- phenacite-type WLi2O4: r²SCAN maximum polar LO phonon wavenumber 957 1/cm